Calculated properties

When CdZn3Se3Te (Cm) is calculated with PBEsol, the B_0 is 55 GPa.

When Sr2Ga3Al5 (P-4m2) is calculated with PET-MAD-S 1.6 (machine-learned potential), the volume per atom is 21.5 A^3/atom.

We ran r²SCAN on K2ZrV2O8 (P-3) and found that its mean Bader basin volume V_Bader of K is 20.9 Å3, its mean Bader basin volume V_Bader of Zr is 10.2 Å3, its mean Bader basin volume V_Bader of V is 7.5 Å3 and its mean Bader basin volume V_Bader of O is 17.9 Å3.

We ran r²SCAN on CsCl-type YbIn and found that its computed energy gap is 0.00 eV.

We ran r2SCAN+rVV10 on single-layer SnSe2 on an AuAl2 (111) electrode (remark: the sheet didn't stay whole) and found that its unrelaxed separation energy per unit area is 1.863 J/m^2, its interfacial spacing is 1.906 Å and its contact work function is 4.439 eV.

When Mg2Pd3In (P-3m1) is calculated with r²SCAN, the intraband plasma frequency is 7.22 eV, the RMS Fermi velocity is 9.55 ×10⁵ m/s, the resistivity–mean free path product (ρλ) is 9.24 ×10⁻¹⁶ Ω m², the ω_p,min is 7.11 eV, the ω_p,max is 7.28 eV and the figure of merit ρλ along the optimal transport axis is 9.09 ×10⁻¹⁶ Ω m².

We ran r²SCAN on FeCoRu2As8 (P2/m) and found that its volume per atom is 16.1 A^3/atom.

We ran r²SCAN on RbY(SeO4)2 (P-3) and found that its hull distance is 14 meV atom⁻¹, its cohesive energy is 4.41 eV/atom and its volumetric mass density is 3.58 g/cc.